Formula & Space group & Method & Result \\
\hline
Pd3RhTe6 & R3 & r2SCAN & volume of the conventional unit cell (hexagonal axes) 735.3 Å³; number of atoms in the cell 30 \\
Po3Se & Im-3m & WC & cell volume V 264.6 Å³; number of atoms in the cell 8 \\
Y4SeTe2 & R-3m & HSE06 & volume of the unit cell (hexagonal axes) 605.3 Å³; number of atoms in the cell 21 \\
monoclinic YLu$_3$S$_4$Te$_2$ & C2 & r2SCAN & unit cell volume 575.0 Å³; number of atoms in the cell 20; volume per atom 28.75 Å³ \\
KMgAgTe2 & I-4m2 & r2SCAN & cell volume 310.9 Å³; number of formula units Z 2 \\
tetragonal CdSc$_2$Zn & P4/mmm & PBEsol & unit cell volume (4 atoms) 78.13 Å³ \\
orthorhombic Rb$_4$BiAsSb$_4$ & Fmm2 & r2SCAN & unit-cell volume (40 atoms) 1719 Å³ \\
ZrSiC2 & R3m & PBEsol & volume of the unit cell (hexagonal axes, Z = 3) 157.6 Å³ \\
rhombohedral EuO$_2$H & R$\bar{3}$m & PBE & conventional cell volume (hexagonal axes) 158.6 Å³; number of formula units Z 3 \\
orthorhombic Ag$_2$HgBr$_4$ & Fmm2 & HSE06 & unit cell volume (Z = 4) 964.0 Å³ \\
TiMnPt2 & P4/mmm & r2SCAN & cell volume V 59.24 Å³; number of atoms in the cell 4; volume per atom 14.81 Å³ \\
trigonal Pt$_2$Pd$_3$Si$_4$ & P3m1 & PBEsol & unit cell volume (9 atoms) 142.6 Å³ \\
cubic YGa$_6$ & Pm$\bar{3}$m & r2SCAN & unit-cell volume 199.8 Å³; number of atoms in the cell 7; volume per atom 28.54 Å³ \\
hexagonal YMo$_5$ & P6/mmm & r2SCAN & unit-cell volume 112.7 Å³; number of formula units Z 1 \\
B2 HfRu & Pm$\bar{3}$m & r²SCAN-L & unit cell volume 34.08 Å³; number of atoms in the cell 2 \\
Nb2CoInS2 & Pm & PBE & unit-cell volume (6 atoms) 99.83 Å³ \\
hexagonal V$_3$Mn$_3$BeSi$_2$ & P$\bar{6}$2m & r2SCAN & unit-cell volume (Z = 1) 113.1 Å³; volume per atom 12.57 Å³ \\
tetragonal MnFe$_2$ZnC & P4/mmm & r2SCAN & cell volume V 57.85 Å³; number of formula units Z 1 \\
CeYBi & I4/mmm & PBE & unit cell volume (12 atoms) 350.0 Å³ \\
tetragonal RbCu$_4$Bi$_3$ & P4/mmm & PBEsol & unit cell volume 183.7 Å³; number of formula units Z 1 \\
trigonal KYFeCl$_6$ & P312 & r2SCAN & unit cell volume 261.4 Å³; number of atoms in the cell 9 \\
monoclinic Mg$_2$Hg$_2$RhNi & C2 & HISS & unit cell volume 231.8 Å³; number of atoms in the cell 12 \\
Tl2ScGaSe4 & P2/m & r2SCAN & unit cell volume (Z = 2) 433.0 Å³ \\
rhombohedral Ga$_4$Al$_2$N$_3$As$_2$P & R3 & PBEsol & cell volume (hexagonal axes, Z = 3) 573.2 Å³ \\